Computed values

Task: estimate the TM result for NbSe4Y in I41/a.
Answer: cell volume 622.7 Å³, number of atoms in the cell 24 and volume per atom 25.95 Å³

Task: estimate the r2SCAN+D3(BJ)-ATM result for CaLa2InO in P4/mmm.
Answer: unit cell volume 125.2 Å³, number of atoms in the cell 5 and volume per atom 25.04 Å³

Q: What does rev-vdW-DF2 give for Ge4S3Se in Imm2?
A: The volume of the unit cell is 334.1 Å³ and the number of formula units Z is 2.

Task: estimate the DFT-PBEsol result for spinel Fe2NiS4.
Answer: unit cell volume (56 atoms) 787.4 Å³